Task: estimate the r2SCAN result for Co3Cu2NiAl6 (Pm).
Answer: cell volume V 142.1 Å³ and number of atoms in the cell 12

Q: What does HSE06 give for ZrCo5 (F-43m)?
A: The cell volume V is 320.6 Å³, the number of formula units Z is 4 and the volume per atom is 13.36 Å³.

Q: What does PBEsol give for Mg2RhAu3Zn10 (Cm)?
A: The cell volume V is 493.0 Å³, the number of formula units Z is 2 and the volume per atom is 15.41 Å³.

Q: What does r2SCAN+rVV10 give for Ga2GeI8 (C2/m)?
A: The cell volume V is 881.5 Å³, the number of atoms in the cell is 22 and the volume per atom is 40.07 Å³.

Q: What does PBEsol give for Fe6BSiGe (P-6)?
A: The cell volume V is 96.29 Å³ and the number of formula units Z is 1.

Q: What does r2SCAN give for Mg2CdIO6 (R3)?
A: The cell volume V (hexagonal axes, 30 atoms) is 353.4 Å³.

Q: What does r2SCAN+U give for WOF2 (I4/mcm)?
A: The cell volume V (Z = 4) is 237.9 Å³.

Task: estimate the PBEsol result for Mo3Ir (Pm-3n).
Answer: cell volume V 120.7 Å³ and number of formula units Z 2

Task: estimate the HSE06+D3 result for PbF3 (P21/m).
Answer: cell volume V (16 atoms) 226.1 Å³

Task: estimate the HSE06 result for MnFe2Al3 (P4/mmm).
Answer: cell volume V 76.78 Å³, number of atoms in the cell 6 and volume per atom 12.80 Å³

Task: estimate the MACE-MPA-0 (machine-learned potential) result for MnFe2Pt9 (P4/mmm).
Answer: cell volume V 180.7 Å³, number of formula units Z 1 and volume per atom 15.06 Å³

Q: What does WC give for In2O (Pn-3m)?
A: The cell volume V (6 atoms) is 129.8 Å³ and the volume per atom is 21.64 Å³.

Task: estimate the PBEsol result for Zn5S4Se (R3m).
Answer: cell volume V (hexagonal axes, 30 atoms) 596.2 Å³ and volume per atom 19.87 Å³

Task: estimate the PBEsol result for FeNi4Zn3 (P4/mmm).
Answer: cell volume V 90.54 Å³ and number of atoms in the cell 8

Q: What does PBEsol+U give for Au2TiF6 (P-31m)?
A: The cell volume V is 122.9 Å³, the number of atoms in the cell is 9 and the volume per atom is 13.65 Å³.

Q: What does PET-OMAD-S (machine-learned potential) give for YZnGa3 (I4mm)?
A: The cell volume V (Z = 2) is 181.0 Å³.